With PET-OMat-S (machine-learned potential), we obtain for 3C-SiC (F-43m, cubic) a volume of the conventional unit cell (Z = 4) of 83.81 Å³.
With rSCAN, we obtain for Ag2GeS3 (Cmc21) a unit cell volume of 536.3 Å³ and a number of atoms in the cell of 24.
With SevenNet-l3i5 (machine-learned potential), we obtain for IrRhZnGa (F-43m, cubic) a volume of the conventional unit cell of 224.4 Å³, a number of atoms in the cell of 16 and a volume per atom of 14.03 Å³.
With PBEsol, we obtain for LuRh2PtB (P4/mmm, tetragonal) a conventional cell volume of 71.70 Å³ and a number of formula units Z of 1.
Calculations on MgZr (P4/nmm, tetragonal) with r²SCAN yield a cell volume V of 91.96 Å³ and a number of atoms in the cell of 4.
Calculations on Zr3Ti2Mn3 (P6/mmm, hexagonal) with r²SCAN yield a unit cell volume of 427.0 Å³ and a number of atoms in the cell of 24.
Calculations on Na6SeS5 (P-62m, hexagonal) with r2SCAN+rVV10 yield a volume of the unit cell (24 atoms) of 525.6 Å³.
With PBEsol, we obtain for Co2Al5 (R-3m, rhombohedral) a unit cell volume (hexagonal axes) of 287.9 Å³ and a number of formula units Z of 3.
Calculations on L10 NiCu (P4/mmm, tetragonal) with PBE yield a unit-cell volume (2 atoms) of 22.70 Å³ and a volume per atom of 11.35 Å³.
Calculations on Ba3ScIr2O9 (P63/mmc) with r²SCAN yield a unit cell volume (Z = 2) of 413.1 Å³.
Calculations on BAl2P2As (P3m1) with PET-MAD-S 1.6 (machine-learned potential) yield a cell volume V of 220.4 Å³ and a number of formula units Z of 2.
With r²SCAN, we obtain for V2Ni21B6 (Fm-3m, cubic) a unit cell volume of 1105 Å³ and a number of formula units Z of 4.
Calculations on CoGe2 (Cmce, orthorhombic) with HISS yield a volume of the unit cell of 325.2 Å³ and a number of formula units Z of 8.
Calculations on LuScInF7 (Immm) with LDA yield a conventional cell volume (40 atoms) of 576.9 Å³.
With PET-MAD-S 1.6 (machine-learned potential), we obtain for Pb3BeS4 (P4/mmm) a cell volume of 201.6 Å³ and a number of formula units Z of 1.
With r2SCAN+rVV10, we obtain for Cs2Np2Se5 (Cmce, orthorhombic) a conventional cell volume (Z = 4) of 1104 Å³ and a volume per atom of 30.66 Å³.
Calculations on GeSe (P-3m1) with r2SCAN+D4 yield a unit-cell volume of 117.3 Å³, a number of formula units Z of 2 and a volume per atom of 29.32 Å³.
With HSE06, we obtain for Zr2Ru (P-3m1, trigonal) a unit cell volume of 111.6 Å³ and a number of formula units Z of 2.
With SevenNet-l3i5 (machine-learned potential), we obtain for FeCo4Mn (P3m1, trigonal) a unit cell volume (6 atoms) of 63.02 Å³ and a volume per atom of 10.50 Å³.
Calculations on HfZr2S3Te3 (Cm, monoclinic) with r2SCAN+D3(BJ) yield a unit cell volume (18 atoms) of 485.1 Å³.
With HSE06, we obtain for BaLa2O4 (Cmce, orthorhombic) a volume of the unit cell of 597.5 Å³, a number of atoms in the cell of 28 and a volume per atom of 21.34 Å³.
Calculations on TaCo5Zn4 (P4/mmm, tetragonal) with r2SCAN+rVV10 yield a unit cell volume (10 atoms) of 122.8 Å³.
With PBEsol, we obtain for Pb6SSe5 (C2/m) a unit-cell volume of 671.2 Å³ and a number of formula units Z of 2.
With BEEF-vdW, we obtain for Zr2Mo (P-3m1, trigonal) a unit-cell volume of 120.9 Å³ and a number of formula units Z of 2.
With SevenNet-l3i5 (machine-learned potential), we obtain for BaSrCaRuO6 (I-4) a cell volume V of 292.3 Å³, a number of formula units Z of 2 and a volume per atom of 14.61 Å³.
Calculations on Sc2InS (R-3m, rhombohedral) with PBEsol yield a conventional cell volume (hexagonal axes) of 242.5 Å³ and a number of formula units Z of 3.
Calculations on Ir2PdNiSi4 (Pm) with PBEsol yield a volume of the conventional unit cell of 109.9 Å³, a number of formula units Z of 1 and a volume per atom of 13.74 Å³.
Calculations on MgPd4Pt4 (I4/mmm) with EAM (force field) yield a unit-cell volume of 271.3 Å³ and a number of formula units Z of 2.
Calculations on Sr6AuN (C2/m, monoclinic) with PET-MAD-S 1.6 (machine-learned potential) yield a unit cell volume of 629.5 Å³, a number of formula units Z of 2 and a volume per atom of 39.34 Å³.
With HSE06, we obtain for CoCrO4 (Cmcm, orthorhombic) a unit cell volume (24 atoms) of 291.5 Å³.
Calculations on Y2IrCo3 (R-3m, rhombohedral) with PBEsol (remark: doubtful: it relaxed to a cell whose proportions differ from the given one's by over 8%) yield a unit cell volume (hexagonal axes) of 274.6 Å³, a number of atoms in the cell of 18 and a volume per atom of 15.25 Å³.
Calculations on HfGeTe4 (Cmc21, orthorhombic) with PBEsol yield a unit cell volume (24 atoms) of 678.8 Å³.